Simulation summary

Q: What does HSE06 hybrid DFT give for Cu2HgO3 (Pmmn)?
A: The calculated band gap is 1.21 eV.

Task: estimate the rVV10 result for SnSe (P3m1) (lattice fixed to that of GeSe) (remark: doubtful: it relaxed to a cell whose proportions differ from the given one's by over 8%).
Answer: lowest optical phonon at the zone centre (negative if imaginary) 136.1 cm⁻¹

Q: What does r2SCAN meta-GGA give for PdAl4Ge (I41/amd)?
A: The electrons per atom (filled shells, Ge 4p) is 3.2 and the band centre from the Fermi level (filled shells, Ge 4p) is -4.26 eV.

Task: estimate the r2SCAN meta-GGA result for Tl3Zn2SnF9 (P-3m1).
Answer: volume 15.9 Å³ per atom

Q: What does HSE06+SOC give for holes in YMoN3 (Ama2)?
A: The Seebeck coefficient at 600 K (doping 1e+18 per cm³) is 749 μV/K, the Seebeck coefficient at 600 K (doping 1e+19 per cm³) is 551 μV/K, the Seebeck coefficient at 600 K (doping 1e+20 per cm³) is 354 μV/K and the Seebeck coefficient at 600 K (doping 1e+21 per cm³) is 163 μV/K.

Task: estimate the r2SCAN meta-GGA result for Ba4SeTe3 (Pmmm) (pressurized to 4.5 GPa) (remark: without LO-TO splitting).
Answer: highest zone-center phonon frequency 137 cm⁻¹

Q: What does WC give for VAg3 (Pm-3m)?
A: The formation energy is 0.33 eV per atom.

Task: estimate the r2SCAN+rVV10 shifted to the HSE06 gap result for Rb2CdNp3S8 (Cm).
Answer: refractive index at long wavelengths 2.17, electronic permittivity 4.71, refractive index at 589 nm 2.33, birefringence at long wavelengths 0.257, birefringence at 589 nm 0.380 and onset of direct absorption at 1 per μm 2.41 eV